{"compound": "manganese(IV) sulfate", "space_group": "C2/m", "method": "r2SCAN+U+rVV10 and HSE06", "electronic permittivity": 3.41, "ionic permittivity": 3.59, "refractive index": 1.85, "birefringence": 0.641, "reflectance below the gap": 0.088, "electronic polarisability [Å³ per formula unit]": 14.4}
{"compound": "NiPtSn2 intermetallic", "space_group": "P-3m1", "method": "r²SCAN", "interband ε2 (0.5 eV)": 26, "interband ε2 (0.75 eV)": 21, "interband ε2 (1 eV)": 23, "interband ε2 (1.25 eV)": 24, "interband ε2 (1.5 eV)": 14, "interband ε2 (2 eV)": 11}
{"compound": "SrSn6Bi2 intermetallic", "space_group": "C2/m", "method": "r2SCAN+rVV10", "energy of formation [eV per atom]": -0.17}
{"compound": "molybdenum sulfide Mo3S7", "space_group": "Cm", "method": "r2SCAN+rVV10", "volume [Å³ per atom]": 19.9}
{"compound": "tetragonal LaOF", "space_group": "P4/nmm", "system": "self-trapped hole", "method": "r²SCAN", "trapping energy [eV]": 0.68, "level above valence band [eV]": 1.95, "distortion energy [eV]": 1.27}
{"compound": "HfSi2", "space_group": "Fddd", "method": "r²SCAN", "interband ε2 (3 eV)": 19, "interband ε2 (5 eV)": 15}
{"compound": "BaAgZnBi2 intermetallic", "space_group": "I-4m2", "method": "r2SCAN+rVV10", "field gradient Vzz (Ba) [×10²¹ V/m²]": 2.80, "field gradient's asymmetry (Ba)": 0.00, "quadrupole coupling size (Ba) [MHz]": 16.0, "highest NQR line (Ba) [MHz]": 7.98, "field gradient Vzz (Ag) [×10²¹ V/m²]": -0.69, "field gradient's asymmetry (Ag)": 0.00}
{"compound": "C20H14Br2O2", "space_group": "P-1", "method": "r2SCAN+rVV10", "energy above hull [meV/atom]": 231, "cohesive energy [eV/atom]": 5.20, "density [g/cm³]": 1.84}
{"compound": "Y2AgBiAl2Ti2O12", "space_group": "P1", "method": "MS2", "volume [Å³ per atom]": 10.8}
{"compound": "MnZnGa", "space_group": "Cmcm", "method": "r²SCAN", "resistivity times mean free path along worst axis [×10⁻¹⁶ Ω m²]": 31.9}
{"compound": "Al0.25Hf0.125O0.625 glass", "system": "hydrogen at an interstitial site, site average at EF = Ev, μ from the H2 molecule", "method": "HSE", "remark": "this method failed its lab check; a learned potential made the glass; the carrier often lies away from the defect", "formation energy (charge 0) [eV]": 1.93}
{"compound": "LiTiIrSn intermetallic", "space_group": "F-43m", "method": "PET-OMAD-S (machine-learned potential)", "energy of formation [eV per atom]": -0.67}
{"compound": "MgH2P2O6·4H2O", "space_group": "P-1", "method": "r2SCAN+rVV10", "mean on site force constant (Mg) [N/m]": 187, "mean on site force constant (H) [N/m]": 260, "mean on site force constant (P) [N/m]": 933, "mean on site force constant (O) [N/m]": 466}
{"compound": "BaMo6S8 Chevrel phase", "method": "the RPA on formation and cohesion (on r2SCAN's orbitals)", "formation energy by the RPA [eV per atom]": -1.00, "cohesive energy by the RPA [eV per atom]": 5.11}
{"compound": "Y4CuZn2Ga intermetallic", "space_group": "R-3m", "method": "r²SCAN", "field gradient Vzz (Cu) [×10²¹ V/m²]": 0.63, "field gradient's asymmetry (Cu)": 0.00, "quadrupole coupling size (Cu) [MHz]": 3.36, "highest NQR line (Cu) [MHz]": 1.68, "field gradient Vzz (Zn) [×10²¹ V/m²]": 0.28, "field gradient's asymmetry (Zn)": 0.00}
{"compound": "AgPdSe4", "space_group": "P2/c", "method": "HSE", "calculated band gap [eV]": 0.00}
{"compound": "Ba2IrPdGa6 intermetallic", "space_group": "R-3m", "method": "r²SCAN", "plasma frequency [eV]": 2.56, "rms Fermi velocity [×10⁵ m/s]": 3.44, "resistivity times mean free path [×10⁻¹⁶ Ω m²]": 28.1, "lowest plasma frequency [eV]": 2.49, "highest plasma frequency [eV]": 2.59, "resistivity times mean free path along best axis [×10⁻¹⁶ Ω m²]": 27.1}
{"compound": "cesium telluride Cs2Te3", "space_group": "Cmc21", "system": "iodine substitutional on tellurium, 8b position, fractional coordinates 0.25, 0.33, 0.85", "method": "HSE", "remark": "further charges may be stable", "transition level above valence band (+1/0) [eV]": 0.69, "transition level below conduction band (+1/0) [eV]": 0.48}
{"compound": "Pb3S2I2", "space_group": "C2/m", "system": "(001) face, film 16.2 angstroms in thickness", "method": "HSE", "calculated band gap [eV]": 2.24}
{"compound": "ytterbium oxyselenide", "space_group": "P-3m1", "method": "r²SCAN", "bulk over shear modulus": 1.91, "longitudinal sound speed [km/s]": 4.47, "transverse sound speed [km/s]": 2.48, "mean sound speed [km/s]": 2.77, "Debye temperature [K]": 323, "minimum lattice thermal conductivity [W/(m K)]": 0.81}
{"compound": "HfZr3N4", "space_group": "P3m1", "method": "r²SCAN", "bulk modulus [GPa]": 256}
{"compound": "tantalum nickel phosphide Ta5Ni4P4", "space_group": "I4/m", "method": "r²SCAN", "mean linear thermal expansion (100 K) [ppm/K]": 4.4, "mean linear thermal expansion (200 K) [ppm/K]": 6.8, "mean linear thermal expansion (300 K) [ppm/K]": 7.6, "mean linear thermal expansion (400 K) [ppm/K]": 8.0, "mean linear thermal expansion (500 K) [ppm/K]": 8.2, "mean linear thermal expansion (700 K) [ppm/K]": 8.4}
{"compound": "ekanite (Ca2ThSi8O20)", "system": "aluminum substitutional on silicon", "method": "r2SCAN with HSE06 band edges", "zero phonon line (electron capture at charge 0) [eV]": 5.20, "relaxation energy (electron capture at charge 0) [eV]": 1.34, "mean phonon energy (electron capture at charge 0) [meV]": 71, "lower bound on the Huang Rhys factor (electron capture at charge 0)": 18.9, "classical barrier to nonradiative capture (electron capture at charge 0) [eV]": 2.76, "emission peak if radiative (electron capture at charge 0) [eV]": 3.85}
{"compound": "magnesium zinc sulfide Mg2ZnS3", "space_group": "Cc", "method": "r²SCAN", "mean phonon frequency (Mg) [cm-1]": 264, "mean phonon frequency (Zn) [cm-1]": 144, "mean phonon frequency (S) [cm-1]": 250}